Within r2SCAN+rVV10, Cs2GeCl4 [I4/mmm] is found to have a shortest Ge–Cl bond length of 2.61 Å and a shortest Cs–Cl bond length of 3.43 Å.
Within r²SCAN, cubic Y4Ge3 [I-43d] is found to have a shortest Y–Ge bond length of 2.89 Å.